Calculated properties

* In4CdAs4Se (R3m, no. 160), In-site Mg, 3a site (0, 0, 0.6), most favorable growth conditions for the defect: r²SCAN+rVV10 with HSE06 band edges formation energy with Fermi level at valence band top (charge 0) 0.81 eV, formation energy with Fermi level at valence band top (charge -1) 0.86 eV
* Mo(110) on Ti-terminated Ti5Si3(0001): r²SCAN+rVV10 work of separation 3.77 J/m², work of adhesion (at most twice the metal's surface energy) 3.77 J/m², contact angle 83 degrees, spacing 1.71 Å
* BaIn2O4 (P21/c): r²SCAN static dielectric constant 21.7
* cubic ScS(100) on cubic SrO(100), lattice match 2: r²SCAN+rVV10 with HSE06 band edges (remark: this method failed a lab check: a barrier's change between two metals on one substrate) electron barrier 1.06 eV, hole barrier 3.71 eV
* ZrPtZn11 (C2/m): r²SCAN absorption of a small sphere in water (400 to 700 nm) 13 μm²/μm³, absorption of a small sphere in water (700 to 1350 nm) 4.5 μm²/μm³
* CdGa2SnAs4 (I-42m), electrons: HSE06 + SOC Seebeck coefficient at 300 K (doping 1e+18 per cm³) -124 μV/K, Seebeck coefficient at 300 K (doping 1e+19 per cm³) -39 μV/K
* TiTe2 (P63mc, no. 186): r²SCAN+rVV10 resistivity times mean free path along worst axis 311 ×10⁻¹⁶ Ω m²
* Pd3TiLa2As4 (P-4m2, no. 115): r²SCAN + SOC orbital moments (spins along c, Ti) -0.010 μB
* AlInAs2 (P3m1, no. 156): HSE06 computed band gap 1.37 eV
* Sr2Au (Cmce): TPSS (remark: doubtful: it includes the strain energy of another functional's geometry) formation energy -0.44 eV/atom
* CeBN2 (P-1, no. 2): r²SCAN magnetisation 0.24 T
* palmierite (K2PbS2O8): r²SCAN elastic constant (C11) 81.1 GPa, elastic constant (C12) 39.7 GPa, elastic constant (C13) 27.9 GPa, elastic constant (C33) 78.4 GPa, elastic constant (C44) 23.9 GPa, elastic constant (C14) -5.4 GPa
* Zn2Ni6C (Fm-3m, no. 225): r²SCAN shear modulus 83.3 GPa, Young's modulus 220 GPa, Poisson ratio 0.32, density 8.71 g/cm³, hydrostatic bulk modulus 207 GPa, universal anisotropy index 0.52
* Sn2RhY (Cmcm, no. 63): r²SCAN elastic constant (C11) 176 GPa, elastic constant (C12) 60.1 GPa, elastic constant (C13) 105 GPa, elastic constant (C22) 135 GPa, elastic constant (C23) 68.4 GPa, elastic constant (C33) 135 GPa
* monoclinic TaInO4: r²SCAN shear modulus (Hill average) 76.27 GPa, Young's modulus (Hill average) 201.8 GPa, Poisson's ratio (Hill average) 0.323, longitudinal speed of sound in a polycrystal 5.971 km/s, transverse speed of sound in a polycrystal 3.052 km/s
* MgK3Br5 (I4/mcm, no. 140): r²SCAN+rVV10 shifted to the HSE06 gap onset of direct absorption at 1 per μm 5.11 eV, computed onset above band gap 0.32 eV, onset of direct absorption at 10 per μm 6.36 eV, direct absorption at 589 nm 0.00 per μm, efficiency of an ideal solar cell 0.5 μm thick by direct absorption 0.0 %
* PbMg2SiAs4 (I-4, no. 82): HISS volume 25.8 Å³/atom
* Ce3GeO8 (I-42m, no. 121): r²SCAN electron density of states mass 48 m_e, effective density of conduction states at 300 K 8.3e+21 per cm³, distance to the next conduction band 0.00 eV, hole mass 2.4 m_e, hole density of states mass 6.8 m_e, effective density of valence states at 300 K 4.4e+20 per cm³
* CoMn2Te4 (C2/m): r²SCAN field gradient Vzz (Co) 0.80 ×10²¹ V/m², field gradient's asymmetry (Co) 0.27, quadrupole coupling size (Co) 8.15 MHz, highest NQR line (Co) 1.73 MHz, field gradient Vzz (Mn) -0.54 ×10²¹ V/m², field gradient's asymmetry (Mn) 0.36
* SnLa5Se4 (I4/m, no. 87): r²SCAN+rVV10 bulk modulus 68 GPa
* Sr2ZnUO6 (P21/c): r²SCAN bulk modulus 127 GPa
* Be27PoS26 (P3m1, no. 156): r²SCAN formation energy -1.16 eV/atom
* PtIrLaCa (Amm2, no. 38): vdW-DF-C09 formation energy -0.72 eV/atom
* InScSr (P63/mmc, no. 194): r²SCAN field gradient Vzz (Sr) -0.60 ×10²¹ V/m², field gradient's asymmetry (Sr) 0.00, quadrupole coupling size (Sr) 4.46 MHz, highest NQR line (Sr) 0.743 MHz, field gradient Vzz (Sc) 2.95 ×10²¹ V/m², field gradient's asymmetry (Sc) 0.00
* anti-CdCl2-type Cs2O: r²SCAN + SOC undoped Seebeck coefficient (a, 900 K) -772 μV/K, undoped Seebeck coefficient (c, 900 K) -842 μV/K
* RbSb2Cl7 (P-1, no. 2): r²SCAN+rVV10 energy above hull 0.0 meV/atom, cohesive energy 2.93 eV/atom, density 3.24 g/cm³, formation energy with spin-orbit coupling -1.360 eV/atom
* Rh3Mn2V (Pmmm, no. 47): r²SCAN + SOC spin magnetisation 0.07 T
* Si, substitutional N dopant, optimal growth conditions for forming the defect: r²SCAN with HSE06 band edges (remark: further charges may be stable) formation energy with Fermi level at valence band top (charge 0) 3.70 eV, formation energy with Fermi level at valence band top (charge -1) 4.63 eV
* monoclinic SnF2: r²SCAN rms displacement along one axis at 0 K (Sn) 0.045 Å, rms displacement along one axis at 0 K (F) 0.079 Å
* HfCa2O4 (Pbam, no. 55): r²SCAN shear modulus 76 GPa, Young's modulus 193 GPa
* ZrPbO3 (Imma, no. 74): r²SCAN elastic constant (C44) 71.6 GPa, elastic constant (C55) 69.4 GPa, elastic constant (C66) 73.0 GPa
* Zr3Si2 (P4/mbm, no. 127): revTPSS formation energy -1.00 eV/atom [measured: formation enthalpy -385 kJ/mol (298 K)]